Calculated properties

At the PBEsol level, rhombohedral MgCd4Se2Te3 (R3m) (4 GPa) shows a lowest Γ-point phonon frequency excluding acoustic modes (imaginary reported as negative) of 14.50 cm⁻¹. At the PBEsol+D3(BJ)+U level, SrZnO2 (R-3m) (at 3 GPa) shows a lowest Γ-point phonon frequency excluding acoustic modes (imaginary reported as negative) of 112.8 cm⁻¹. According to MACE-MPA-0 (machine-learned potential), trigonal NbHf2SiC4 (P3m1) (in the NbTi2SiC4 lattice) has a lowest Γ-point phonon frequency excluding acoustic modes (imaginary reported as negative) of 17.37 cm⁻¹. At the PBEsol level, hexagonal Ru4RhPt (P-6m2) shows a lowest Γ-point phonon frequency excluding acoustic modes (imaginary reported as negative) of 72.19 cm⁻¹, a basal-plane resistivity due to electron-phonon scattering at 300 K of 10.15 uOhm cm, a phonon-induced electrical resistivity in the c direction at 300 K of 15.16 uOhm cm, an EPC constant λ of 0.492 and an electron mean free path at 300 K of 5.248 nm. At the PET-OMat-S (machine-learned potential) level, tetragonal SrPtTe (I41md) (in the BaPtTe lattice) shows a lowest Γ-point phonon frequency excluding acoustic modes (imaginary reported as negative) of 23.09 cm⁻¹. According to MACE-MPA-0 (machine-learned potential), orthorhombic SrCuZn2In (Imm2) has a lowest Γ-point phonon frequency excluding acoustic modes (imaginary reported as negative) of 74.52 cm⁻¹. At the PBEsol level, cubic LuCu2 (Fd-3m) shows a lowest Γ-point phonon frequency excluding acoustic modes (imaginary reported as negative) of 100.9 cm⁻¹. At the PET-MAD-S 1.6 (machine-learned potential) level, chalcopyrite ZnSnN2 (I-42d) (under biaxial strain of -0.5% in the (001) plane) shows a lowest Γ-point phonon frequency excluding acoustic modes (imaginary reported as negative) of 144.7 cm⁻¹.